DFT results

When Mo2TaHfO8 (space group C2/m, No. 12) is calculated with r2SCAN meta-GGA, the volume of the conventional unit cell is 286.1 Å³, the number of atoms in the cell is 24 and the volume per atom is 11.92 Å³.
We ran r2SCAN meta-GGA on AlZnAg2La4 (space group R-3m, No. 166) and found that its volume of the conventional unit cell (hexagonal axes, 24 atoms) is 663.8 Å³.
When MnMgF4 (space group P2_1/c, No. 14) is calculated with r2SCAN+U, the volume of the conventional unit cell (Z = 2) is 143.6 Å³.
When TaTi2S2Se4 (space group P3m1, No. 156) is calculated with rev-vdW-DF2, the volume of the conventional unit cell is 193.7 Å³ and the number of atoms in the cell is 9.
We ran MS-PBEl on Hf3SiO8 (space group I-42m, No. 121) and found that its volume of the conventional unit cell is 254.1 Å³ and its number of formula units Z is 2.
When SnSiO4 (space group P-3m1, No. 164) is calculated with DFT-LDA, the volume of the conventional unit cell is 259.0 Å³ and the number of formula units Z is 2.
When LaMnCoSi2 (space group P4/nmm) is calculated with r2SCAN meta-GGA, the volume of the conventional unit cell is 173.2 Å³, the number of formula units Z is 2 and the volume per atom is 17.32 Å³.
We ran r2SCAN meta-GGA on PtNi9W2 (space group I4/mmm, No. 139) and found that its volume of the conventional unit cell is 279.4 Å³ and its number of atoms in the cell is 24.
When SnNi3N (space group Pm-3m, No. 221) is calculated with LAK, the volume of the conventional unit cell (5 atoms) is 60.81 Å³ and the volume per atom is 12.16 Å³.
We ran r2SCAN+rVV10 on Li5I4Br (space group P3m1, No. 156) and found that its volume of the conventional unit cell is 610.8 Å³ and its number of formula units Z is 2.
When CoRh3 (space group Cmmm) is calculated with DFT (PBEsol), the volume of the conventional unit cell (8 atoms) is 105.7 Å³.
When AlGaAsP (space group I2_12_12_1, No. 24) is calculated with DFT-LDA, the volume of the conventional unit cell is 338.8 Å³, the number of atoms in the cell is 16 and the volume per atom is 21.17 Å³.
When Hf4H3 (space group R-3m) is calculated with r2SCAN meta-GGA, the volume of the conventional unit cell (hexagonal axes, Z = 6) is 576.7 Å³ and the volume per atom is 13.73 Å³.
We ran optB86b-vdW on SnInF3 (space group R-3, No. 148) and found that its volume of the conventional unit cell (hexagonal axes) is 593.4 Å³ and its number of formula units Z is 6.
When Pd4Fe (space group I4/m, No. 87) is calculated with r2SCAN meta-GGA, the volume of the conventional unit cell is 145.2 Å³ and the number of formula units Z is 2.
We ran DFT (PBEsol) on In5CPN3 (space group Cm, No. 8) (remark: doubtful: the cells may differ in a second way, such as a distortion that only some of them made, so their differences needn't come from the stated change) and found that its volume of the conventional unit cell is 303.4 Å³, its number of atoms in the cell is 20 and its volume per atom is 15.17 Å³.